Computed values

At the HISS level, ScNiGa2 (Cmcm, No. 63) shows a volume of the conventional unit cell (Z = 4) of 243.2 Å³. At the r²SCAN level, Mg8FeIn7F40 (C2) shows a volume of the conventional unit cell of 1448 Å³ and a number of formula units Z of 2. At the GGA-PBEsol level, AgCuCdSnS4 (I-4, No. 82) shows a volume of the conventional unit cell of 354.4 Å³, a number of atoms in the cell of 16 and a volume per atom of 22.15 Å³. According to GGA-PBEsol, U3TiSb5 (P63/mcm) has a volume of the conventional unit cell (18 atoms) of 421.7 Å³ and a volume per atom of 23.43 Å³. At the GGA-PBEsol level, In2Ga2Te3S (Cm) (remark: doubtful: the cells may differ in a second way, such as a distortion that only some of them made, so their differences needn't come from the stated change) shows a volume of the conventional unit cell of 433.6 Å³, a number of formula units Z of 2 and a volume per atom of 27.10 Å³. According to r²SCAN, Sr6TaSe8 (Fm-3m) has a volume of the conventional unit cell (60 atoms) of 1882 Å³. At the r2SCAN+D4 level, HfNAt (Pmmn) shows a volume of the conventional unit cell (Z = 2) of 151.0 Å³. At the LDA level, InTe (R3m) shows a volume of the conventional unit cell (hexagonal axes) of 404.5 Å³ and a number of atoms in the cell of 12. At the GGA-PBEsol level, β-quartz silicon dioxide shows a volume of the conventional unit cell (9 atoms) of 126.2 Å³. At the GGA-PBEsol level, TiAgAl5 (Cm, No. 8) shows a volume of the conventional unit cell (14 atoms) of 228.5 Å³ and a volume per atom of 16.32 Å³. According to PET-MAD-S 1.6 (machine-learned potential), CdAl (Fd-3m, No. 227) has a volume of the conventional unit cell (16 atoms) of 312.0 Å³. According to BEEF-vdW, rock-salt quicklime (Fm-3m, No. 225) has a volume of the conventional unit cell of 114.3 Å³ and a number of atoms in the cell of 8. According to r²SCAN, Ca2Zn3Ga (Fmmm, No. 69) has a volume of the conventional unit cell (48 atoms) of 1025 Å³. At the r²SCAN level, Mg2FeTi3N6 (Pmma, No. 51) shows a volume of the conventional unit cell (Z = 2) of 270.0 Å³ and a volume per atom of 11.25 Å³. According to SCAN, TiMnRhGe (F-43m, No. 216) has a volume of the conventional unit cell of 207.9 Å³ and a number of atoms in the cell of 16. According to HSE, Ba2SrZn3O6 (C2, No. 5) has a volume of the conventional unit cell (24 atoms) of 390.4 Å³. According to r²SCAN, CaTh(AsO4)2 (I-4m2, No. 119) has a volume of the conventional unit cell (24 atoms) of 335.0 Å³. At the r²SCAN level, TaW4 (I4/m, No. 87) shows a volume of the conventional unit cell of 162.4 Å³ and a number of formula units Z of 2. According to optB88-vdW, B2 AlPt has a volume of the conventional unit cell (Z = 1) of 29.61 Å³. At the r²SCAN level, La2AgNi3As4 (P-4m2, No. 115) shows a volume of the conventional unit cell (Z = 1) of 180.7 Å³. According to GGA-PBEsol, NaAgSc2Te3Se (P4/mmm) has a volume of the conventional unit cell (8 atoms) of 194.5 Å³. At the PET-OMAD-S (machine-learned potential) level, In2NP (P3m1, No. 156) shows a volume of the conventional unit cell of 241.8 Å³ and a number of atoms in the cell of 12. At the HISS level, TiZrCrMo3 (R3m, No. 160) shows a volume of the conventional unit cell (hexagonal axes) of 295.3 Å³ and a number of atoms in the cell of 18. At the r²SCAN level, Ta2MoN3 (P-62c, No. 190) shows a volume of the conventional unit cell of 134.5 Å³, a number of atoms in the cell of 12 and a volume per atom of 11.21 Å³.